Simulation summary

## Ni5CuZn3 [P-62m, hexagonal]
DFT-r2SCAN results
worst-axis ρ_0λ: 10.3 ×10⁻¹⁶ Ω m²
transport spin polarization P_t: 24 %